Simulation summary

Electron carriers in ZrHfS₆ (Pm) was studied in HSE06 + SOC, where its thermopower at 900 K for a doping level of 1e+18 cm⁻³ equals -638 μV/K, its thermopower at 900 K for a doping level of 1e+19 cm⁻³ equals -439 μV/K, its thermopower at 900 K for a doping level of 1e+20 cm⁻³ equals -243 μV/K and its thermopower at 900 K for a doping level of 1e+21 cm⁻³ equals -84 μV/K.
Free holes in Cd₂Hg₂MgTe₅ (I4̄m2) was studied in r²SCAN + SOC (remark: The undoped crystal's own electrons and holes change the coefficient by 10 μV/K or more up to 10¹⁸ per cm³ at 600 K and up to 10¹⁹ at 900 K, and the second set's often at heavier doping and lower temperature too. Those values, of which some even have their sign reversed, hang on the gap, and on giving electrons and holes the same relaxation time. r2SCAN usually makes a gap too narrow. HSE06 gives these bands a gap of 0.77 eV), where its thermopower at 900 K for a doping level of 1e+18 cm⁻³ equals -103 μV/K, its thermopower at 900 K for a doping level of 1e+19 cm⁻³ equals 363 μV/K, its thermopower at 900 K for a doping level of 1e+20 cm⁻³ equals 230 μV/K and its thermopower at 900 K for a doping level of 1e+21 cm⁻³ equals 81 μV/K.
Within r²SCAN + SOC, holes in GeF2 (P212121) is found to have a thermopower at 900 K for a doping level of 1e+18 cm⁻³ of 765 μV/K, a thermopower at 900 K for a doping level of 1e+19 cm⁻³ of 566 μV/K, a thermopower at 900 K for a doping level of 1e+20 cm⁻³ of 370 μV/K and a thermopower at 900 K for a doping level of 1e+21 cm⁻³ of 184 μV/K.
Within HSE06 + SOC, holes in Zn2SnS4 (I-42m) is found to have a thermopower at 900 K for a doping level of 1e+18 cm⁻³ of 768 μV/K, a thermopower at 900 K for a doping level of 1e+19 cm⁻³ of 569 μV/K, a thermopower at 900 K for a doping level of 1e+20 cm⁻³ of 372 μV/K and a thermopower at 900 K for a doping level of 1e+21 cm⁻³ of 186 μV/K.
Within HSE06 + SOC, free holes in PbB₄O₇ (Pmn2₁) is found to have a thermopower at 900 K for a doping level of 1e+18 cm⁻³ of 738 μV/K, a thermopower at 900 K for a doping level of 1e+19 cm⁻³ of 540 μV/K, a thermopower at 900 K for a doping level of 1e+20 cm⁻³ of 344 μV/K and a thermopower at 900 K for a doping level of 1e+21 cm⁻³ of 170 μV/K.
Within r²SCAN + SOC, holes in BaSrMgP2 (Cmc21) is found to have a thermopower at 900 K for a doping level of 1e+18 cm⁻³ of 686 μV/K, a thermopower at 900 K for a doping level of 1e+19 cm⁻³ of 490 μV/K, a thermopower at 900 K for a doping level of 1e+20 cm⁻³ of 298 μV/K and a thermopower at 900 K for a doping level of 1e+21 cm⁻³ of 139 μV/K.
Within HSE06 + SOC, electron carriers in AlBiBa₂O₆ (Fm3̄m) is found to have a thermopower at 900 K for a doping level of 1e+18 cm⁻³ of -425 μV/K, a thermopower at 900 K for a doping level of 1e+19 cm⁻³ of -234 μV/K and a thermopower at 900 K for a doping level of 1e+20 cm⁻³ of -86 μV/K.
Electron carriers in Al₂MgH₈ (P3̄m1) was studied in r²SCAN + SOC, where its thermopower at 900 K for a doping level of 1e+18 cm⁻³ equals -686 μV/K, its thermopower at 900 K for a doping level of 1e+19 cm⁻³ equals -488 μV/K, its thermopower at 900 K for a doping level of 1e+20 cm⁻³ equals -292 μV/K and its thermopower at 900 K for a doping level of 1e+21 cm⁻³ equals -118 μV/K.